First-principles data

## TaNi$_4$Ga in C2/m
r2SCAN+rVV10 results
volume of the unit cell (Z = 2): 143.6 Å³
volume per atom: 11.97 Å³

## HgCd$_3$S$_3$Se in P3m1
optB88-vdW results
cell volume V: 217.4 Å³
number of atoms in the cell: 8

## cubic perovskite TlNiF$_3$ in Pm$\bar{3}$m
r²SCAN results
volume of the unit cell (Z = 1): 67.83 Å³

## WCoGe in Pnma
PBEsol results
cell volume V: 156.6 Å³
number of atoms in the cell: 12

## La$_2$Pd$_6$Ga in P$\bar{3}$m1
r²SCAN results
volume of the conventional unit cell (9 atoms): 171.3 Å³
volume per atom: 19.03 Å³

## Zn2AsBr in P3m1
PBEsol results
unit cell volume (Z = 1): 99.57 Å³

## HfPt$_2$S$_2$Se$_4$ in C2/m
rVV10 results
conventional cell volume (Z = 2): 408.0 Å³

## GaThSbO6 in P312
r²SCAN results
cell volume V: 116.6 Å³
number of atoms in the cell: 9

## antifluorite lithium selenide in Fm$\bar{3}$m
PBEsol results
unit cell volume (12 atoms): 210.3 Å³

## ThPa$_3$NbV$_4$Si$_3$O$_{28}$ in P1
r²SCAN results
cell volume V: 763.2 Å³
number of atoms in the cell: 40

## SrBeAsH in P3m1
r²SCAN results
volume of the unit cell (4 atoms): 65.36 Å³

## Zn$_2$SnSe$_4$ in P$\bar{4}$2m
HSE06 results
cell volume (Z = 1): 181.4 Å³
volume per atom: 25.91 Å³

## TmTi2Pd9 in P4/mmm
r²SCAN results
cell volume V: 184.2 Å³
number of atoms in the cell: 12

## NiCu in Pmmn
HISS results
remark: doubtful
volume of the conventional unit cell (4 atoms): 48.40 Å³

## Na$_2$Ni$_2$MnO$_6$ in C2/m
r2SCAN+U results
unit cell volume: 234.1 Å³
number of formula units Z: 2

## Fe$_4$Co$_3$Pd in Cmmm
PBE results
unit-cell volume: 195.6 Å³
number of atoms in the cell: 16
volume per atom: 12.22 Å³

## high quartz (silica)
r²SCAN results
unit-cell volume (9 atoms): 123.0 Å³

## L21 Ru$_2$MnSi
r²SCAN results
cell volume (Z = 4): 203.5 Å³

## cubic perovskite cesium magnesium chloride in Pm$\bar{3}$m
PET-MAD-S 1.6 (machine-learned potential) results
cell volume V: 130.4 Å³
number of formula units Z: 1

## LaIrBN in P4/nmm
PBE results
volume of the unit cell (Z = 2): 114.7 Å³

## In$_3$Al$_2$Sb$_5$ in I$\bar{4}$m2
MACE-MPA-0+D3(BJ) (machine-learned potential) results
volume of the conventional unit cell: 644.4 Å³
number of formula units Z: 2

## FeIr$_3$ in P4/mmm
r²SCAN results
conventional cell volume (4 atoms): 55.13 Å³

## CsAuS in Cmcm
PBEsol results
unit cell volume (Z = 4): 390.6 Å³

## InGa$_2$Al$_2$Sb$_5$ in R3m
PET-MAD-S 1.6 (machine-learned potential) results
volume of the conventional unit cell (hexagonal axes): 909.8 Å³
number of formula units Z: 3